Calculated properties

| Crystal | Space group | System | Method | Result | experimental value |
|---|---|---|---|---|---|
| CsH3P2O6 | P-1 | - | r2SCAN | vibrational entropy S_vib at T = 50 K 37 J/(mol K); vibrational entropy S_vib at T = 100 K 84 J/(mol K); vibrational entropy S_vib at T = 200 K 160 J/(mol K); vibrational entropy S_vib at T = 298 K 220 J/(mol K); vibrational entropy S_vib at T = 600 K 356 J/(mol K); vibrational entropy S_vib at T = 1000 K 484 J/(mol K) | - |
| Ca2Au9Bi | R-3m | - | r2SCAN | energy above the convex hull 55 meV atom⁻¹; cohesion energy 3.49 eV atom⁻¹; Fermi-level density of states 0.25 per eV per atom; band-structure Sommerfeld coefficient γ_band 7.2 mJ/(mol K²); crystallographic density Dx 13.66 g/cm³; formation enthalpy with spin-orbit coupling -0.388 eV atom⁻¹ | - |
| cubic TaRu3 intermetallic | No. 221 | - | r2SCAN | vibrational entropy S_vib at T = 50 K 12.0 J/(mol K); vibrational entropy S_vib at T = 100 K 46.4 J/(mol K); vibrational entropy S_vib at T = 200 K 102.4 J/(mol K); vibrational entropy S_vib at T = 298 K 139.6 J/(mol K); vibrational entropy S_vib at T = 600 K 207.6 J/(mol K); vibrational entropy S_vib at T = 1000 K 258.4 J/(mol K) | - |
| monoclinic manganese aluminum boride MnAlB | No. 10 | - | PBEsol+DMFT | electronic specific heat coefficient 6.315 mJ/(mol K²) | - |
| full-Heusler Sr2AuBi | - | - | PET-OMAD-S (machine-learned potential) | lowest q = 0 optical phonon frequency ν_opt (minus sign if imaginary) 37.14 cm⁻¹; average linear CTE at 300 K 24.51 ppm/K; heat-capacity-weighted average of the mode Grüneisen parameters at 300 K 2.114; Cp(300 K) 103.08 J/(mol K); third-law entropy at 298.15 K 216.40 J/(mol K) | - |
| Sr2AgAuSb2 | P-6m2 | - | r2SCAN+rVV10 | energy above the convex hull 1 meV atom⁻¹; cohesion energy 3.68 eV atom⁻¹; Fermi-level density of states 0.014 per eV per atom; band-structure Sommerfeld coefficient γ_band 0.18 mJ/(mol K²); crystallographic density Dx 7.19 g/cm³; formation enthalpy with spin-orbit coupling -0.936 eV atom⁻¹ | - |
| tetragonal titanium carbide Ti5C4 | No. 87 | - | PBEsol+DMFT | electronic specific heat coefficient 6.201 mJ/(mol K²) | - |
| orthorhombic zinc indium tantalum nitride Zn2InTaN4 | No. 31 | - | r2SCAN | vibrational entropy S_vib at T = 50 K 13.6 J/(mol K); vibrational entropy S_vib at T = 100 K 48.8 J/(mol K); vibrational entropy S_vib at T = 200 K 116.0 J/(mol K); vibrational entropy S_vib at T = 298 K 170.4 J/(mol K); vibrational entropy S_vib at T = 600 K 289.6 J/(mol K); vibrational entropy S_vib at T = 1000 K 387.2 J/(mol K) | - |
| SrPdNiSb2 | P4/nmm | (100) surface, 6.8 Å film | PBEsol+DMFT | electronic specific heat coefficient 12.065 mJ/(mol K²) | - |
| hexagonal calcium platinum gold boride CaPt3AuB | No. 191 | - | r2SCAN | energy above the convex hull 0.0 meV atom⁻¹; cohesion energy 5.54 eV atom⁻¹; Fermi-level density of states 0.25 per eV per atom; band-structure Sommerfeld coefficient γ_band 3.48 mJ/(mol K²); crystallographic density Dx 13.85 g/cm³; formation enthalpy with spin-orbit coupling -0.724 eV atom⁻¹ | - |
| HfTa4Mo5 | P4/mmm | - | r2SCAN | energy above the convex hull 41 meV atom⁻¹; cohesion energy 6.78 eV atom⁻¹; Fermi-level density of states 0.88 per eV per atom; band-structure Sommerfeld coefficient γ_band 20.7 mJ/(mol K²); crystallographic density Dx 13.56 g/cm³; formation enthalpy with spin-orbit coupling -0.151 eV atom⁻¹ | - |
| rock-salt VN | - | at 4 GPa | PBEsol+DMFT | electronic specific heat coefficient 5.794 mJ/(mol K²) | VN (B1, Fm-3m) at ambient pressure: Sommerfeld coefficient = 8.6 mJ/(mol K²) (low-temperature specific heat) |
| AuSn2 with Ag on 1 of 8 Au sites and Pb on 8 of 16 Sn sites | - | - | r2SCAN | volume change relative to the constituent elements 3.71 %; ΔfH -0.0777 eV/atom; reaction energy for formation from competing phases 0.040 eV/atom | - |
| tetragonal scandium iridium platinum germanide Sc2IrPt3Ge4 | No. 115 | - | r2SCAN | energy above the convex hull 109 meV atom⁻¹; cohesion energy 5.54 eV atom⁻¹; Fermi-level density of states 0.51 per eV per atom; band-structure Sommerfeld coefficient γ_band 12.1 mJ/(mol K²); crystallographic density Dx 11.13 g/cm³; formation enthalpy with spin-orbit coupling -0.748 eV atom⁻¹ | - |
| tetragonal copper zinc gallium telluride CuZn2GaTe4 | No. 121 | - | r2SCAN+rVV10 | vibrational entropy S_vib at T = 50 K 51.2 J/(mol K); vibrational entropy S_vib at T = 100 K 130.4 J/(mol K); vibrational entropy S_vib at T = 200 K 246.4 J/(mol K); vibrational entropy S_vib at T = 298 K 320.8 J/(mol K); vibrational entropy S_vib at T = 600 K 457.6 J/(mol K); vibrational entropy S_vib at T = 1000 K 559.2 J/(mol K) | - |
| cubic platinum indium boride Pt6In2B | No. 225 | - | r2SCAN | energy above the convex hull 0.0 meV atom⁻¹; cohesion energy 5.47 eV atom⁻¹; Fermi-level density of states 0.50 per eV per atom; band-structure Sommerfeld coefficient γ_band 10.53 mJ/(mol K²); crystallographic density Dx 16.83 g/cm³; formation enthalpy with spin-orbit coupling -0.423 eV atom⁻¹ | - |